MgSeO4 [Cmcm]; HSE06; calculated minimum direct band gap: 5.45 eV